When Li<sub>2</sub>PbMgO<sub>4</sub> (lithium lead magnesium oxide) [I-4m2] is calculated with a fit to the RPA's screening (on r2SCAN's bands), the inverse range of the screening is 1.35 Å⁻¹.
We ran a fit to the RPA's screening (on r2SCAN's bands) on InGeSiP [Pmm2] and found that its inverse range of the screening is 1.20 Å⁻¹.
We ran a fit to the RPA's screening (on r2SCAN's bands) on KSn2I4Br [Cmcm] and found that its inverse range of the screening is 1.02 Å⁻¹.